{"compound": "Sc2NiGe", "space_group": "P21/m", "method": "r2SCAN", "rms Fermi velocity [10⁵ m/s]": 3.89, "plasma energy along the a direction [eV]": 1.22, "b-axis plasma energy ħω_p [eV]": 1.38, "Drude plasma frequency for E ∥ c [eV]": 2.77}